- TcCo2Zn (I4/mmm): DFT (PBEsol) unit cell volume 92.96 Å³, number of atoms in the cell 8, volume per atom 11.62 Å³
- LaMg6In2 (P4/mmm): DFT (PBEsol) cell volume V (9 atoms) 220.1 Å³
- Al3InN2PAs (P1): DFT-LDA unit cell volume (Z = 1) 126.4 Å³
- BaCaSn2Sb4 (P4/mcc): DFT (r2SCAN) volume of the conventional unit cell (16 atoms) 507.5 Å³
- SrSe2 (I4/mcm): DFT (r2SCAN) unit-cell volume 334.8 Å³, number of atoms in the cell 12
- PdAl2 (Fm-3m): MEAM (force field) volume of the unit cell (Z = 4) 188.1 Å³
- In4AlPSb4 (R3m): DFT (r2SCAN) unit cell volume (hexagonal axes, 30 atoms) 961.9 Å³
- C7H12ClNO3S (P-1): r2SCAN+rVV10 cell volume V 487.0 Å³, number of atoms in the cell 50